Simulation summary

Compound & Space group & System & Functional & Remark & Result \\
\hline
yttrium hypocarbide (Y2C) & R-3m, no. 166 & - & PBEsol & - & mean density of states in a window of roughly ±0.2 eV centred on EF 0.932 states/eV per atom; avg. Fermi velocity vF 2.285 10⁵ m/s; polarization-averaged intraband plasma energy 2.615 eV; Drude plasma frequency for light polarized in the basal plane 2.944 eV; intraband plasma energy for polarisation parallel to the c axis 1.783 eV; ρ × λ (directional average) 17.52 10⁻¹⁶ Ω m² \\
ZrVC2 & R3m & on the lattice of ZrSiC2 & PBEsol & - & mean density of states in a window of roughly ±0.2 eV centred on EF 0.586 states/eV per atom; avg. Fermi velocity vF 2.803 10⁵ m/s \\
diindium tritelluride (In2Te3) & - & isolated sheet, bilayer, 180° twist, Te on top of Te & rVV10 & - & mean density of states in a window of roughly ±0.2 eV centred on EF 0.467 states/eV per atom \\
Ni2Ga3 intermetallic & P-3m1, no. 164 & (0001) surface plane, slab thickness = 9.9 Å & PBEsol & - & mean density of states in a window of roughly ±0.2 eV centred on EF 0.376 states/eV per atom \\
CrB-type nickel monoboride & - & biaxially strained by -1.2% in the (100) plane & r2SCAN & - & mean density of states in a window of roughly ±0.2 eV centred on EF 0.269 states/eV per atom; avg. Fermi velocity vF 4.726 10⁵ m/s; polarization-averaged intraband plasma energy 4.967 eV; ρ × λ (directional average) 11.33 10⁻¹⁶ Ω m²; strain energy Es 3.107 meV/atom; mean in-plane stress (negative in compression) -5.434 GPa \\
AgCd & Pm-3m & +2.4% uniaxial strain along [111] & r2SCAN & - & mean density of states in a window of roughly ±0.2 eV centred on EF 0.242 states/eV per atom; avg. Fermi velocity vF 15.97 10⁵ m/s; polarization-averaged intraband plasma energy 9.321 eV; Drude plasma frequency for light polarized in the basal plane 9.318 eV; intraband plasma energy for polarisation parallel to the c axis 9.326 eV; ρ × λ (directional average) 9.020 10⁻¹⁶ Ω m² \\
ZnIn2S4 & - & sheet, two layers, turned 180°, S over Zn & LDA & doubtful & mean density of states in a window of roughly ±0.2 eV centred on EF 0.119 states/eV per atom \\
LaRu2Si2 & I4/mmm & - & PBEsol & - & mean density of states in a window of roughly ±0.2 eV centred on EF 0.436 states/eV per atom; polarization-averaged intraband plasma energy 4.310 eV; Drude plasma frequency for light polarized in the basal plane 3.422 eV; intraband plasma energy for polarisation parallel to the c axis 5.683 eV; ρ × λ (directional average) 15.40 10⁻¹⁶ Ω m²; basal-plane resistivity scaling figure of merit (ρ0λ) 23.72 10⁻¹⁶ Ω m² \\
W3Ru intermetallic & Pm-3m, no. 221 & lattice parameters set to W3Ni values & r2SCAN & - & mean density of states in a window of roughly ±0.2 eV centred on EF 0.868 states/eV per atom; avg. Fermi velocity vF 6.431 10⁵ m/s; polarization-averaged intraband plasma energy 8.707 eV; ρ × λ (directional average) 4.811 10⁻¹⁶ Ω m² \\
titanium(II) sulfide (TiS) & P4/nmm, no. 129 & lattice parameters set to ZrS values & r2SCAN & - & mean density of states in a window of roughly ±0.2 eV centred on EF 0.874 states/eV per atom; avg. Fermi velocity vF 4.218 10⁵ m/s; polarization-averaged intraband plasma energy 5.453 eV; Drude plasma frequency for light polarized in the basal plane 6.581 eV; intraband plasma energy for polarisation parallel to the c axis 1.606 eV; ρ × λ (directional average) 8.354 10⁻¹⁶ Ω m² \\
MoSiC2 & P-4m2, no. 115 & biaxially strained by +2% in the (001) plane & PBEsol & - & mean density of states in a window of roughly ±0.2 eV centred on EF 0.666 states/eV per atom; avg. Fermi velocity vF 3.904 10⁵ m/s; strain energy Es 7.329 meV/atom; mean in-plane stress (negative in compression) 5.201 GPa \\
NbP & P-6m2 & - & PBE+rVV10L & - & mean density of states in a window of roughly ±0.2 eV centred on EF 0.252 states/eV per atom; avg. Fermi velocity vF 3.112 10⁵ m/s; polarization-averaged intraband plasma energy 2.154 eV; Drude plasma frequency for light polarized in the basal plane 1.879 eV; intraband plasma energy for polarisation parallel to the c axis 2.617 eV; ρ × λ (directional average) 44.07 10⁻¹⁶ Ω m² \\
MgCuBi intermetallic & F-43m, no. 216 & lattice parameters set to MgCuSn values & PW91 & - & mean density of states in a window of roughly ±0.2 eV centred on EF 0.172 states/eV per atom; avg. Fermi velocity vF 8.008 10⁵ m/s \\
LaIn3 intermetallic & Pm-3m, no. 221 & - & LDA & - & mean density of states in a window of roughly ±0.2 eV centred on EF 0.501 states/eV per atom \\
HfSeTe & - & isolated sheet & PBE+D3(BJ) & - & mean density of states in a window of roughly ±0.2 eV centred on EF 0.222 states/eV per atom \\
cubic niobium(IV) carbide & - & +1.6% biaxial (111) strain at constant perpendicular cell length & AM05 & - & mean density of states in a window of roughly ±0.2 eV centred on EF 0.378 states/eV per atom; avg. Fermi velocity vF 7.821 10⁵ m/s; polarization-averaged intraband plasma energy 7.328 eV; Drude plasma frequency for light polarized in the basal plane 7.277 eV; intraband plasma energy for polarisation parallel to the c axis 7.427 eV; ρ × λ (directional average) 7.270 10⁻¹⁶ Ω m² \\
NiZn3 intermetallic & P4/mmm, no. 123 & - & PBEsol & - & mean density of states in a window of roughly ±0.2 eV centred on EF 0.364 states/eV per atom; avg. Fermi velocity vF 6.597 10⁵ m/s; polarization-averaged intraband plasma energy 7.307 eV; Drude plasma frequency for light polarized in the basal plane 7.142 eV; intraband plasma energy for polarisation parallel to the c axis 7.625 eV; ρ × λ (directional average) 8.267 10⁻¹⁶ Ω m² \\
TiGeSi & Fdd2, no. 43 & - & r2SCAN & - & mean density of states in a window of roughly ±0.2 eV centred on EF 0.342 states/eV per atom; polarization-averaged intraband plasma energy 5.151 eV; ρ × λ (directional average) 13.05 10⁻¹⁶ Ω m² \\
tantalum zirconium carbide TaZrC2 & I4_1/amd, no. 141 & - & PW91 & - & mean density of states in a window of roughly ±0.2 eV centred on EF 0.273 states/eV per atom \\
LaVBN & P4/nmm & - & PBEsol & - & mean density of states in a window of roughly ±0.2 eV centred on EF 0.750 states/eV per atom; spin polarisation in the vicinity of the Fermi level -31.05 %; largest single-site spin moment (m_max) 0.261 Bohr magnetons; G_VRH 67.63 GPa; VRH Young's modulus 177.0 GPa; stiffness matrix element C11 224.2 GPa \\
fluorite-type platinum dialuminide & - & - & PBE & - & mean density of states in a window of roughly ±0.2 eV centred on EF 0.397 states/eV per atom; avg. Fermi velocity vF 9.918 10⁵ m/s; G_VRH 39.26 GPa; VRH Young's modulus 107.0 GPa; stiffness matrix element C11 173.0 GPa; stiffness matrix element C12 108.8 GPa \\
L21 HfPd2Al & - & at 8 GPa & r2SCAN & - & mean density of states in a window of roughly ±0.2 eV centred on EF 0.540 states/eV per atom; avg. Fermi velocity vF 4.896 10⁵ m/s \\
YGa2 intermetallic & P6/mmm, no. 191 & - & r2SCAN & - & mean density of states in a window of roughly ±0.2 eV centred on EF 0.361 states/eV per atom; avg. Fermi velocity vF 6.849 10⁵ m/s; polarization-averaged intraband plasma energy 4.878 eV; Drude plasma frequency for light polarized in the basal plane 5.128 eV; intraband plasma energy for polarisation parallel to the c axis 4.333 eV; ρ × λ (directional average) 15.30 10⁻¹⁶ Ω m² \\
niobium zirconium titanium nitride Nb2ZrTiN4 & P4mm, no. 99 & lattice parameters set to Hf2ZrTiN4 values & r2SCAN+SOC & - & mean density of states in a window of roughly ±0.2 eV centred on EF 0.437 states/eV per atom \\
WNb3 & P4/mmm & - & PW91 & - & mean density of states in a window of roughly ±0.2 eV centred on EF 1.090 states/eV per atom; avg. Fermi velocity vF 5.402 10⁵ m/s; G_VRH 38.81 GPa; VRH Young's modulus 109.4 GPa; stiffness matrix element C11 292.4 GPa; stiffness matrix element C12 163.9 GPa \\
ordered Mo0.5W0.5Al3 & P4/mmm, no. 123 & - & r2SCAN & - & mean density of states in a window of roughly ±0.2 eV centred on EF 0.676 states/eV per atom \\
ZrTi2NbN4 & P4mm & - & r2SCAN & - & mean density of states in a window of roughly ±0.2 eV centred on EF 0.405 states/eV per atom; G_VRH 167.0 GPa; VRH Young's modulus 418.5 GPa; stiffness matrix element C11 497.1 GPa; stiffness matrix element C12 231.5 GPa; stiffness matrix element C13 132.0 GPa \\
Pt2Ga3 intermetallic & P-3m1, no. 164 & lattice parameters set to Pt2Al3 values & PBEsol & - & mean density of states in a window of roughly ±0.2 eV centred on EF 0.228 states/eV per atom \\
CdAu3 intermetallic & Pm-3m, no. 221 & - & LAK & - & mean density of states in a window of roughly ±0.2 eV centred on EF 0.287 states/eV per atom; avg. Fermi velocity vF 13.83 10⁵ m/s \\
ZrNb2C3 & P-3m1 & - & LDA & - & mean density of states in a window of roughly ±0.2 eV centred on EF 0.311 states/eV per atom \\
strontium silver manganese arsenide SrAgMnAs2 & I-4m2, no. 119 & lattice parameters set to SrCuMnAs2 values & LAK & - & mean density of states in a window of roughly ±0.2 eV centred on EF 0.247 states/eV per atom; spin polarisation in the vicinity of the Fermi level 73.92 %; largest single-site spin moment (m_max) 4.031 Bohr magnetons \\
MgCu2 & P6/mmm & on the lattice of LaCu2 & PBE+D3(BJ) & - & mean density of states in a window of roughly ±0.2 eV centred on EF 0.358 states/eV per atom; avg. Fermi velocity vF 9.440 10⁵ m/s \\